tetragonal Sr6SnGeO2 (space group P4/mmm, no. 123) by SevenNet-0 (machine-learned potential) => volume of the unit cell 271.1 Å³, number of formula units Z 1, volume per atom 27.11 Å³